Calculated properties

GaAlN₂ [Pmc2₁], neutral N vacancy defect (VN), site 2a at 0 0.17 0.39, N-rich | DFT (r2SCAN) | defect formation energy (no ionic relaxation) 5.44 eV | total magnetic moment change ΔM 1 μ_B
ScSb₃Te₆ [R-3m], neutral Sb vacancy defect (VSb), Sb-rich | r2SCAN+rVV10 (remark: ends as Te on Sb's site beside a vacancy of Te) | defect formation energy (no ionic relaxation) 2.27 eV